| formula | symmetry | method | result |
|---|---|---|---|
| TiGeO3 | R-3 | HSE06+D3 | calculated least direct gap 2.43 eV; density 4.17 g/cm³; energy above competing phases 138 meV/atom |
| WIn<sub>2</sub>N<sub>4</sub> | Fd-3m | HSE06 | calculated least direct gap 3.17 eV |
| K2ZrTiO5 | Cmc21 | HSE06 | calculated least direct gap 5.32 eV; calculated band gap with spin-orbit coupling 5.31 eV |
| BaCaZnP2 | Cmc21 | HSE06 | calculated least direct gap 1.33 eV; calculated band gap with spin-orbit coupling 1.18 eV |
| ZrHfSe<sub>4</sub> | Pmc2<sub>1</sub> | HSE06 | calculated least direct gap 1.12 eV |
| TaH<sub>6</sub>C<sub>2</sub>O<sub>2</sub>Br<sub>3</sub> | P-1 | HSE06 | calculated least direct gap 3.63 eV; calculated band gap with spin-orbit coupling 3.51 eV; calculated least direct gap with spin-orbit coupling 3.57 eV |
| BaLu2Te4 | Pnma | HSE06 | calculated least direct gap 1.40 eV |
| Ba<sub>3</sub>NI<sub>3</sub> | C2/m | HSE06 | calculated least direct gap 2.86 eV; calculated band gap with spin-orbit coupling 2.73 eV; calculated least direct gap with spin-orbit coupling 2.83 eV |
| PuHg<sub>3</sub>Se<sub>2</sub>Cl<sub>6</sub> | C2/m | HSE06 | calculated least direct gap 2.10 eV |
| TaBa<sub>2</sub>Li<sub>3</sub>N<sub>4</sub> | C2/c | HSE06 | calculated least direct gap 3.54 eV; calculated band gap with spin-orbit coupling 3.41 eV; calculated least direct gap with spin-orbit coupling 3.54 eV |
| HfMnLi<sub>2</sub>S<sub>4</sub> | P2/m | HSE06 | calculated least direct gap 1.27 eV; calculated band gap with spin-orbit coupling 1.25 eV |
| Ta<sub>2</sub>Ca<sub>4</sub>O<sub>9</sub> | P-3c1 | r2SCAN | calculated least direct gap 5.09 eV |
| InTl<sub>3</sub>Na<sub>2</sub>Br<sub>6</sub> | C2/m | HSE06 | calculated least direct gap 2.51 eV; calculated band gap with spin-orbit coupling 2.28 eV; calculated least direct gap with spin-orbit coupling 2.38 eV |
| Sr3CaN2Cl2 | Cm | HSE06 | calculated least direct gap 3.02 eV; calculated band gap with spin-orbit coupling 3.01 eV |
| Sn<sub>3</sub>CsSiB<sub>7</sub>N<sub>7</sub>F<sub>11</sub> | P1 | HSE06 | calculated least direct gap 5.24 eV; calculated band gap with spin-orbit coupling 5.22 eV; density 3.05 g/cm³; energy above competing phases 28 meV/atom |
| CaGeO3 perovskite | Pnma | HSE06+D3 | calculated least direct gap 4.31 eV |
| EuGe<sub>2</sub>I<sub>6</sub> | C2/m | HSE06 | calculated least direct gap 2.24 eV |
| AgBiSe<sub>2</sub>O<sub>8</sub> | I-4 | HSE06 | calculated least direct gap 3.87 eV; calculated band gap with spin-orbit coupling 2.85 eV; calculated least direct gap with spin-orbit coupling 2.87 eV |
| ZrHfSi<sub>2</sub>O<sub>8</sub> | I-4m2 | HSE06 | calculated least direct gap 6.93 eV; calculated band gap with spin-orbit coupling 6.54 eV; calculated least direct gap with spin-orbit coupling 6.93 eV |
| AlB<sub>12</sub>C<sub>2</sub> | Cm | HSE06 | calculated least direct gap 1.07 eV |
| MgHfF6 | Fm-3m | HSE06 | calculated least direct gap 9.73 eV; calculated band gap with spin-orbit coupling 9.73 eV |
| AcP<sub>2</sub> | Cc | r²SCAN+rVV10 | calculated least direct gap 1.11 eV; calculated band gap with spin-orbit coupling 0.82 eV |
| TcNaH<sub>2</sub>Cl<sub>8</sub> | C2/m | HSE06 | calculated least direct gap 0.59 eV |
| MgCa<sub>2</sub>Li<sub>4</sub>Si<sub>2</sub>N<sub>6</sub> | C2/m | HSE06 | calculated least direct gap 4.63 eV; calculated band gap with spin-orbit coupling 4.59 eV |
| C<sub>16</sub>H<sub>20</sub>O | P-1 | HSE06 | calculated least direct gap 5.28 eV; calculated band gap with spin-orbit coupling 5.26 eV |
| Ag<sub>2</sub>Rb<sub>3</sub>F<sub>9</sub> | P-3m1 | HSE06 | calculated least direct gap 2.85 eV |
| Np<sub>2</sub>KCs<sub>3</sub>Te<sub>6</sub> | C2/m | r²SCAN+rVV10 | calculated least direct gap 0.93 eV; calculated band gap with spin-orbit coupling 0.68 eV |
| BaLa2O4 | P21/m | HSE06 | calculated least direct gap 4.72 eV |
| ReCu<sub>2</sub>Cl<sub>6</sub> | P2<sub>1</sub>/c | HSE06 | calculated least direct gap 2.24 eV; calculated band gap with spin-orbit coupling 2.11 eV |
| TiNa<sub>6</sub>Br<sub>8</sub> | R-3m | HSE06 | calculated least direct gap 2.98 eV |
| ScKTe<sub>2</sub> | R-3m | HSE06 | calculated least direct gap 2.24 eV; calculated band gap with spin-orbit coupling 1.24 eV |
| AuRbI<sub>2</sub>Br<sub>2</sub> | P2<sub>1</sub>/c | r²SCAN+rVV10 | calculated least direct gap 1.20 eV; calculated band gap with spin-orbit coupling 0.98 eV |